DFT results

Task: estimate the MACE-MPA-0 (machine-learned potential) result for Ba2SrTi3O9 in P3m1.
Answer: Voigt–Reuss–Hill shear modulus 54.04 GPa, E_Hill 139.7 GPa, C11 246.8 GPa, C12 73.14 GPa, C13 37.56 GPa and C33 223.5 GPa